When O1 Sn1 (Cmcm, orthorhombic) is calculated with HSE06, on the structure from r²SCAN+rVV10, the optical dielectric constant ε∞ calculated with HSE06 is 6.80.